Simulation summary

We ran r2SCAN on the calcium–boron complex (Ca_{Al}–B_{Al}) in wurtzite AlN and found that its transition level above valence band (+1/0) is 0.06 eV and its transition level above valence band (0/-1) is 1.02 eV. When vanadium incorporated on the beryllium sublattice in Be2C [Fm-3m, cubic] is calculated with HSE06, the transition level above valence band (+2/+1) is 0.31 eV, the transition level below conduction band (+2/+1) is 1.60 eV, the transition level above valence band (+1/0) is 1.45 eV and the transition level below conduction band (+1/0) is 0.47 eV. We ran HSE06 on Li on Hg's site in MgHg3S4 [P-43m] and found that its transition level above valence band (+1/-1) is 0.47 eV and its transition level below conduction band (+1/-1) is 0.90 eV. We ran PBE0 on the silicon–carbon complex (Si_{Al}–C_{Al}) in α-Al2O3 (remark: C_Al–Si_Al(-2) has rearranged away from the named sites; the host may rearrange around C_Al–Si_Al(-2); C_Al–Si_Al(-3) has rearranged away from the named sites; the host may rearrange around C_Al–Si_Al(-3)) and found that its transition level above valence band (-2/-3) is 6.38 eV. We ran r2SCAN on zinc incorporated on the silicon site (Zn_{Si}) in a-Si–N (42.9 at.% Si and 57.1 at.% N) (site-averaged) (remark: the same calculation in HSE06 failed its lab check in oxides; a learned potential made the glass) and found that its transition level above valence band (0/-1) is 0.09 eV, its transition level above valence band (-1/-2) is 0.65 eV and its transition level above valence band (0/-2) is 0.37 eV. We ran r²SCAN with HSE06 band edges on lithium incorporated on the beryllium sublattice (Li_{Be}) in BeCN2 [I-42d, tetragonal] (remark: further charges may be stable) and found that its transition level above valence band (0/-1) is 1.33 eV and its transition level below conduction band (0/-1) is 4.47 eV. We ran r²SCAN+rVV10 with HSE06 band edges on tin incorporated on the indium sublattice (Sn_{In}) in InAsS3 [Cmc21, orthorhombic] and found that its transition level above valence band (+1/-1) is 0.97 eV and its transition level below conduction band (+1/-1) is 0.53 eV. We ran HSE06 on Cl on F's site in Cs2HfF6 [P-3m1] and found that its transition level above valence band (+2/0) is 1.84 eV and its transition level below conduction band (+2/0) is 7.74 eV. When an aluminum-on-zinc antisite defect (Al_{Zn}) in spinel Al2ZnS4 is calculated with HSE06, the transition level above valence band (+1/0) is 3.37 eV and the transition level below conduction band (+1/0) is 0.06 eV. We ran r²SCAN with HSE06 band edges on an aluminum-on-silicon antisite defect (Al_{Si}) in kyanite (Al2SiO5) [P-1, triclinic] (2i position, fractional coordinates 0.31, 0.29, 0.67) (remark: further charges may be stable) and found that its transition level above valence band (0/-1) is 1.98 eV and its transition level below conduction band (0/-1) is 5.72 eV. We ran HSE06 on iodine incorporated on the selenium sublattice (I_{Se}) in pyrite-type MgSe2 and found that its transition level above valence band (+1/0) is 0.98 eV, its transition level below conduction band (+1/0) is 1.65 eV, its transition level above valence band (0/-1) is 1.62 eV and its transition level below conduction band (0/-1) is 1.01 eV. When Zr on Sc's site in BiScS3 [P21/m] is calculated with r²SCAN+rVV10 with HSE06 band edges, the transition level above valence band (+1/0) is 1.80 eV and the transition level below conduction band (+1/0) is 0.01 eV. When the nitrogen–aluminum complex (N_{O}–Al_{Ge}) in tetragonal GeO2 is calculated with PBE0, the transition level above valence band (-1/-2) is 3.43 eV. We ran HSE06 on an oxygen interstitial defect (O_{i}) in 4H-SiC and found that its transition level above valence band (+1/0) is 0.37 eV, its transition level below conduction band (+1/0) is 2.77 eV, its transition level above valence band (0/-2) is 2.49 eV and its transition level below conduction band (0/-2) is 0.65 eV. When the magnesium self-interstitial (Mg_{i}) in Zn7MgO8 [Cm, monoclinic] is calculated with HSE06 (remark: further charges may be stable), the transition level above valence band (+2/+1) is 2.64 eV, the transition level below conduction band (+2/+1) is 0.18 eV, the transition level above valence band (+1/0) is 2.77 eV and the transition level below conduction band (+1/0) is 0.04 eV. When Lu on Ba's site in Ba3Lu4O9 [R32] is calculated with DD-RSH-CAM (remark: The perfect crystal gains by a distortion that a defect or a carrier set off in another calculation, so it is probably unstable at 0 K, and these numbers are for the undistorted form; From another starting structure this defect rearranged the whole cell, so a lower form exists, its energies are upper limits, and its levels may be wrong), the transition level above valence band (+1/0) is 5.04 eV and the transition level below conduction band (+1/0) is 0.95 eV.